DFT results

## orthorhombic F₃NOs in Cmcm, No. 63
r²SCAN+rVV10 results
energy above hull: 21 meV/atom
cohesive energy: 4.60 eV/atom
density: 7.41 g/cm³
formation energy with spin-orbit coupling: -1.394 eV/atom

## orthorhombic BrCN₃Pr₂ in Cmmm, No. 65
r²SCAN results
remark: 4f levels left out
energy above hull: 0.0 meV/atom
density: 5.39 g/cm³

## monoclinic Li₃Mg₂O₆U in C2/m, No. 12
r²SCAN+U results
energy above hull: 49 meV/atom
density: 5.41 g/cm³

## Fr3Hg2F7 in I4/mmm
r²SCAN results
energy above hull: 0.0 meV/atom
density: 7.68 g/cm³
formation energy with spin-orbit coupling: -2.275 eV/atom

## Na2NpGeO6 in P42/m
r²SCAN results
energy above hull: 0.0 meV/atom
cohesive energy: 5.19 eV/atom
density: 5.44 g/cm³
formation energy with spin-orbit coupling: -2.467 eV/atom

## rhombohedral Cl₁₈GdKNb₆ in R3, No. 146
r²SCAN+rVV10 results
energy above hull: 0.0 meV/atom
cohesive energy: 4.52 eV/atom
density: 3.68 g/cm³

## tetragonal CaCoNa₂O₄ in I4̄, No. 82
r²SCAN+U results
energy above hull: 95 meV/atom
density: 3.42 g/cm³

## rhombohedral Cl₆EuFr₂Rb in R3̄m, No. 166
r²SCAN+rVV10 results
energy above hull: 32 meV/atom
density: 3.92 g/cm³
formation energy with spin-orbit coupling: -2.343 eV/atom

## monoclinic As₂Fr₂Ga₂O in C2/m, No. 12
r²SCAN+rVV10 results
energy above hull: 0.0 meV/atom
density: 6.62 g/cm³
formation energy with spin-orbit coupling: -0.970 eV/atom

## NaTbF4 in I41/amd
r²SCAN results
remark: 4f levels left out
energy above hull: 27 meV/atom
density: 5.43 g/cm³

## orthorhombic BaO₅PbSr₂ in Immm, No. 71
r²SCAN results
energy above hull: 47 meV/atom
cohesive energy: 4.88 eV/atom
density: 6.47 g/cm³
formation energy with spin-orbit coupling: -2.334 eV/atom

## orthorhombic KPaSe₄ in Cmme, No. 67
r²SCAN+rVV10 results
energy above hull: 22 meV/atom
cohesive energy: 4.40 eV/atom
density: 5.79 g/cm³
formation energy with spin-orbit coupling: -1.308 eV/atom

## trigonal Br₆ScSrTl in P3̄1c, No. 163
r²SCAN+rVV10 results
energy above hull: 50 meV/atom
cohesive energy: 3.78 eV/atom
density: 4.25 g/cm³
formation energy with spin-orbit coupling: -1.828 eV/atom

## trigonal BiCaF₆Li in P3̄1c, No. 163
r²SCAN results
energy above hull: 79 meV/atom
cohesive energy: 4.45 eV/atom
density: 4.77 g/cm³
formation energy with spin-orbit coupling: -3.134 eV/atom

## tetragonal AgCuHgSe₄Si in I4̄, No. 82
r²SCAN results
energy above hull: 8 meV/atom
cohesive energy: 3.08 eV/atom
density: 6.17 g/cm³
formation energy with spin-orbit coupling: -0.334 eV/atom

## trigonal BiNpO₆Sr in P3̄1c, No. 163
r²SCAN results
energy above hull: 114 meV/atom
cohesive energy: 5.27 eV/atom
density: 6.98 g/cm³
formation energy with spin-orbit coupling: -2.422 eV/atom

## orthorhombic Ba₂La₃Cu₂CmO₁₀ in Amm2, No. 38
r²SCAN results
energy above hull: 2 meV/atom
cohesive energy: 5.96 eV/atom
density: 7.53 g/cm³
net moment: 5 μB per formula unit
formation energy with spin-orbit coupling: -2.856 eV/atom

## C5H12O4 in I-4
r²SCAN+rVV10 results
energy above hull: 160 meV/atom
cohesive energy: 4.22 eV/atom
density: 1.50 g/cm³

## high-temperature monoclinic bismuth orthophosphate
r²SCAN results
energy above hull: 0.0 meV/atom
cohesive energy: 4.93 eV/atom
density: 6.20 g/cm³
formation energy with spin-orbit coupling: -1.998 eV/atom
observed: density = 6.323 g/cm³; BiPO4 (monoclinic, P21/c): formation enthalpy = -1173 kJ/mol

## SrCrAsO6 in P312
r²SCAN+U results
energy above hull: 113 meV/atom
density: 4.57 g/cm³

## orthorhombic AcInO₃ in Pnma, No. 62
r²SCAN results
energy above hull: 0.0 meV/atom
cohesive energy: 5.68 eV/atom
density: 8.79 g/cm³
formation energy with spin-orbit coupling: -2.786 eV/atom

## monoclinic Au₂PuSe₄Tl₂ in C2/m, No. 12
r²SCAN+rVV10 results
energy above hull: 67 meV/atom
cohesive energy: 3.67 eV/atom
density: 9.81 g/cm³
formation energy with spin-orbit coupling: -0.654 eV/atom

## monoclinic CeLaS₄Tl₂ in P2/m, No. 10
r²SCAN+rVV10 results
energy above hull: 5 meV/atom
cohesive energy: 4.90 eV/atom
density: 5.95 g/cm³
formation energy with spin-orbit coupling: -1.666 eV/atom

## Sr3Ga3NbSi2O14 in P321
r²SCAN results
energy above hull: 0.0 meV/atom
cohesive energy: 5.91 eV/atom
density: 4.63 g/cm³
observed: density = 4.65 g/cm³ (langasite type, single crystal, 298 K)